Within r²SCAN with HSE06 band edges, a missing oxygen atom in Mg<sub>6</sub>SnO<sub>8</sub> (Fm-3m, #225) (Wyckoff 24e, x = 0.24, y = 0, z = 0) (remark: further charges may be stable; The perfect crystal gains by a distortion that a defect or a carrier set off in another calculation, so it is probably unstable at 0 K, and these numbers are for the undistorted form) is found to have an E(+1/+2) - E<sub>VBM</sub> of 2.19 eV, an E<sub>CBM</sub> - E(+1/+2) of 3.38 eV, an E(0/+1) - E<sub>VBM</sub> of 2.84 eV and an E<sub>CBM</sub> - E(0/+1) of 2.73 eV. Within DFT-r2SCAN, a defect pair of a silicon-on-aluminum substitution and a fluorine-on-oxygen substitution in rhombohedral LaAlO<sub>3</sub> (R-3c, #167) (remark: at or just beyond a band edge in HSE06) is found to have an E(0/+2) - E<sub>VBM</sub> of 4.89 eV. Within DFT-HSE06, K on Ba's site in Ba(AsF6)F (P-1) is found to have an E(0/+1) - E<sub>VBM</sub> of 0.26 eV, an E<sub>CBM</sub> - E(0/+1) of 6.12 eV, an E(-1/0) - E<sub>VBM</sub> of 1.43 eV and an E<sub>CBM</sub> - E(-1/0) of 4.95 eV. Within DFT-HSE06, a missing vanadium atom in beta-V<sub>2</sub>O<sub>5</sub> (Wyckoff 2e, x = 0.74, y = 0.25, z = 0.22) is found to have an E(0/+1) - E<sub>VBM</sub> of 0.61 eV, an E<sub>CBM</sub> - E(0/+1) of 2.28 eV, an E(-1/0) - E<sub>VBM</sub> of 1.35 eV, an E<sub>CBM</sub> - E(-1/0) of 1.54 eV, an E(-2/-1) - E<sub>VBM</sub> of 2.42 eV and an E<sub>CBM</sub> - E(-2/-1) of 0.47 eV. An yttrium-on-zirconium substitution in ZrSiO<sub>4</sub> glass (average over sites) was studied in DFT-r2SCAN (remark: the same calculation in HSE06 failed its lab check; a learned potential made the glass), where its E(-1/0) - E<sub>VBM</sub> equals 0.40 eV. A missing sulfur atom in MgSc<sub>2</sub>S<sub>4</sub> thiospinel was studied in DFT-HSE06 (remark: further charges may be stable), where its E(0/+2) - E<sub>VBM</sub> equals 2.34 eV and its E<sub>CBM</sub> - E(0/+2) equals 0.29 eV. A zirconium-on-yttrium substitution in Y<sub>3</sub>Au<sub>3</sub>Sb<sub>4</sub> (I-43d, #220) was studied in r²SCAN with HSE06 band edges (remark: further charges may be stable), where its E(0/+1) - E<sub>VBM</sub> equals 0.96 eV and its E<sub>CBM</sub> - E(0/+1) equals 0.01 eV. Within DFT-HSE06, V vacancy in CaZrV2O8 (I-4m2) (site 2b at 0 0 0.5) is found to have an E(+2/+3) - E<sub>VBM</sub> of 0.85 eV, an E<sub>CBM</sub> - E(+2/+3) of 3.13 eV, an E(+1/+2) - E<sub>VBM</sub> of 1.52 eV, an E<sub>CBM</sub> - E(+1/+2) of 2.46 eV, an E(-2/+1) - E<sub>VBM</sub> of 2.55 eV and an E<sub>CBM</sub> - E(-2/+1) of 1.44 eV. A magnesium-on-zirconium substitution in monoclinic ZrO<sub>2</sub> was studied in r²SCAN with HSE06 band edges (remark: further charges may be stable), where its E(-2/0) - E<sub>VBM</sub> equals 1.26 eV and its E<sub>CBM</sub> - E(-2/0) equals 3.95 eV. Within r²SCAN with HSE06 band edges, arsenic on the selenium site in CuGa<sub>2</sub>AsSe<sub>2</sub> (I-4m2, #119) (remark: further charges may be stable) is found to have an E(-1/0) - E<sub>VBM</sub> of 0.47 eV and an E<sub>CBM</sub> - E(-1/0) of 0.42 eV. A nitrogen-on-oxygen substitution in pyrite-type SnO<sub>2</sub> (Pa-3, #205) was studied in r²SCAN with HSE06 band edges (remark: further charges may be stable), where its E(+1/+3) - E<sub>VBM</sub> equals 1.17 eV, its E<sub>CBM</sub> - E(+1/+3) equals 1.40 eV, its E(0/+1) - E<sub>VBM</sub> equals 1.76 eV and its E<sub>CBM</sub> - E(0/+1) equals 0.81 eV. Within r²SCAN+rVV10 with HSE06 band edges, a nitrogen-on-tellurium substitution in Mg<sub>2</sub>TeSe (Cm, #8) (on the 2a site, fractional coordinates 0.67, 0, 0.53) (remark: further charges may be stable) is found to have an E(-1/0) - E<sub>VBM</sub> of 0.59 eV and an E<sub>CBM</sub> - E(-1/0) of 2.42 eV. Within DFT-HSE06, a missing sulfur atom in Ag<sub>3</sub>BiS<sub>3</sub> (P2<sub>1</sub>/c, #14) (Wyckoff 4e, x = 0.44, y = 0.66, z = 0.6) (remark: further charges may be stable) is found to have an E(0/+2) - E<sub>VBM</sub> of 0.63 eV, an E<sub>CBM</sub> - E(0/+2) of 1.25 eV, an E(-2/0) - E<sub>VBM</sub> of 1.56 eV and an E<sub>CBM</sub> - E(-2/0) of 0.32 eV. Within r²SCAN with HSE06 band edges, copper on the niobium site in sulvanite Cu<sub>3</sub>NbS<sub>4</sub> (P-43m, #215) is found to have an E(-2/-1) - E<sub>VBM</sub> of 2.22 eV and an E<sub>CBM</sub> - E(-2/-1) of 0.41 eV. Within r²SCAN with HSE06 band edges, the hydrogen interstitial in Ca<sub>2</sub>Ti<sub>3</sub>O<sub>8</sub> (C2/m, #12) (remark: further charges may be stable) is found to have an E(0/+1) - E<sub>VBM</sub> of 3.73 eV and an E<sub>CBM</sub> - E(0/+1) of 0.68 eV. Within r²SCAN with HSE06 band edges, an erbium-on-magnesium substitution in orthorhombic MgSnN<sub>2</sub> (remark: 4f levels left out) is found to have an E(0/+1) - E<sub>VBM</sub> of 2.24 eV and an E<sub>CBM</sub> - E(0/+1) of 0.03 eV. Within DD-RSH-CAM, the hydrogen interstitial in GeAt<sub>4</sub>O<sub>12</sub> (P-1, #2) is found to have an E(-1/+1) - E<sub>VBM</sub> of 2.85 eV and an E<sub>CBM</sub> - E(-1/+1) of 1.25 eV. A vacancy of O next to a vacancy of Zr in HfZrO4 (Pc) (an ordered alloy) was studied in DFT-r2SCAN (remark: the host may rearrange around v_O–v_Zr(+1); the host may rearrange around v_O–v_Zr(0)), where its E(0/+1) - E<sub>VBM</sub> equals 0.57 eV. A hafnium-on-germanium substitution in α-GeTe (R3m, #160) was studied in DFT-HSE06 (remark: further charges may be stable), where its E(+1/+2) - E<sub>VBM</sub> equals 0.73 eV, its E<sub>CBM</sub> - E(+1/+2) equals 0.00 eV, its E(0/+1) - E<sub>VBM</sub> equals 0.73 eV and its E<sub>CBM</sub> - E(0/+1) equals 0.00 eV. The fluorine interstitial in InGaZnO<sub>4</sub> glass (average over sites) was studied in DFT-r2SCAN (remark: the same calculation in HSE06 failed its lab check; a learned potential made the glass), where its E(-1/0) - E<sub>VBM</sub> equals 0.34 eV. Within DFT-HSE06, a missing molybdenum atom in triclinic Ag<sub>2</sub>Mo<sub>2</sub>O<sub>7</sub> (Wyckoff position 2i (0.33, 0.32, 0.75)) is found to have an E(-1/0) - E<sub>VBM</sub> of 0.30 eV, an E<sub>CBM</sub> - E(-1/0) of 2.78 eV, an E(-2/-1) - E<sub>VBM</sub> of 1.48 eV, an E<sub>CBM</sub> - E(-2/-1) of 1.61 eV, an E(-5/-2) - E<sub>VBM</sub> of 2.52 eV and an E<sub>CBM</sub> - E(-5/-2) of 0.56 eV. The hydrogen interstitial in Ga<sub>7</sub>AlP<sub>8</sub> (F-43m, #216) was studied in r²SCAN with HSE06 band edges, where its E(-1/+1) - E<sub>VBM</sub> equals 1.21 eV and its E<sub>CBM</sub> - E(-1/+1) equals 1.06 eV. A defect pair of nitrogen at a substitutional site and gold at a substitutional site in c-Si was studied in DFT-r2SCAN, where its E(0/+1) - E<sub>VBM</sub> equals 0.05 eV and its E(-1/0) - E<sub>VBM</sub> equals 0.54 eV. Within DD-RSH-CAM, a missing selenium atom in Zr<sub>2</sub>N<sub>2</sub>Se (P6<sub>3</sub>/mmc, #194) (remark: further charges may be stable) is found to have an E(+1/+2) - E<sub>VBM</sub> of 1.16 eV, an E<sub>CBM</sub> - E(+1/+2) of 0.04 eV, an E(0/+1) - E<sub>VBM</sub> of 1.19 eV and an E<sub>CBM</sub> - E(0/+1) of 0.01 eV.